Computed values

| formula | space group | method | result |
|---|---|---|---|
| Hf2WGa2 | P4/mbm | r²SCAN | mean Bader charge (Hf) 1.46 e; mean Bader charge (W) -0.59 e; mean Bader charge (Ga) -1.17 e |
| Cu2AuF6 | C2/c | r²SCAN+U | mean Bader charge (Cu) 1.39 e; mean Bader charge (Au) 1.24 e; mean Bader charge (F) -0.67 e |
| CH$_{6}$Br$_{3}$MnP | P1, #1 | r²SCAN+rVV10 | mean Bader charge (Mn) 1.31 e; mean Bader charge (C) -0.79 e; mean Bader charge (P) 2.69 e; mean Bader charge (H) -0.19 e; mean Bader charge (Br) -0.70 e |
| C13H20ClN3O2 | P-1 | r²SCAN+rVV10 | mean Bader charge (C) 0.35 e; mean Bader charge (H) 0.13 e; mean Bader charge (O) -1.19 e; mean Bader charge (N) -1.32 e; mean Bader charge (Cl) -0.77 e |
| C10H14B2Cl4N2O4Pt | P-1 | r²SCAN+rVV10 | mean Bader charge (N) -1.36 e; mean Bader charge (H) 0.33 e; mean Bader charge (Pt) 0.53 e; mean Bader charge (B) 2.31 e; mean Bader charge (C) 0.08 e; mean Bader charge (O) -1.43 e |
| K$_{3}$GaO$_{3}$ | C2/m, #12 | r²SCAN | mean Bader charge (K) 0.82 e; mean Bader charge (Ga) 1.77 e; mean Bader charge (O) -1.41 e |
| Rh$_{14}$IrCu | Amm2, #38 | r²SCAN | mean Bader charge (Rh) -0.01 e; mean Bader charge (Ir) -0.22 e; mean Bader charge (Cu) 0.30 e |
| C2H3N3O5SZn2 | Pnma | r²SCAN+rVV10 | mean Bader charge (Zn) 1.39 e; mean Bader charge (C) 1.10 e; mean Bader charge (O) -1.39 e; mean Bader charge (N) -1.01 e; mean Bader charge (H) 0.31 e; mean Bader charge (S) 4.07 e |
| K$_{2}$NaScF$_{6}$ | I4/m, #87 | r²SCAN | mean Bader charge (K) 0.90 e; mean Bader charge (Na) 0.90 e; mean Bader charge (Sc) 2.22 e; mean Bader charge (F) -0.82 e |
| BaYAu$_{2}$Ge$_{2}$ | P$\bar{3}$m1, #164 | r²SCAN | mean Bader charge (Ba) 1.30 e; mean Bader charge (Y) 1.81 e; mean Bader charge (Au) -1.07 e; mean Bader charge (Ge) -0.48 e |
| MgFe$_{2}$Pt$_{9}$ | P4/mmm, #123 | r²SCAN | mean Bader charge (Mg) 1.66 e; mean Bader charge (Fe) 1.05 e; mean Bader charge (Pt) -0.42 e |
| TiNb11 | Cmmm | r²SCAN | mean Bader charge (Ti) 0.93 e; mean Bader charge (Nb) -0.08 e |